{"formula": "monoclinic InAl2N3", "sg": "Cm", "xc": "GGA-PBE", "volume of the unit cell [Å³]": 294.2, "number of formula units Z": 4}
{"formula": "orthorhombic Pd2NiCd", "sg": "Pmm2", "xc": "GGA-PBEsol", "volume of the unit cell (Z = 1) [Å³]": 58.37}
{"formula": "orthorhombic YPdScSe3", "sg": "Cmcm", "xc": "r²SCAN", "volume of the unit cell [Å³]": 505.2, "number of atoms in the cell": 24}
{"formula": "triclinic Cs2LiPS4", "sg": "P-1", "xc": "r2SCAN+rVV10", "volume of the unit cell (Z = 2) [Å³]": 444.3}
{"formula": "rhombohedral HgS", "sg": "R3m", "xc": "r²SCAN", "volume of the unit cell (hexagonal axes, 30 atoms) [Å³]": 785.7}
{"formula": "rhombohedral Bi", "sg": "R-3m", "xc": "GGA-PBE", "volume of the unit cell (hexagonal axes) [Å³]": 221.0, "number of atoms in the cell": 6, "volume per atom [Å³]": 36.83}
{"formula": "tetragonal Ca2RuNbO6", "sg": "P4/mmm", "xc": "MACE-MPA-0 (machine-learned potential)", "volume of the unit cell [Å³]": 128.2, "number of formula units Z": 1}
{"formula": "orthorhombic Ti3WSi8", "sg": "Amm2", "xc": "GGA-PBEsol", "volume of the unit cell [Å³]": 340.1, "number of formula units Z": 2, "volume per atom [Å³]": 14.17}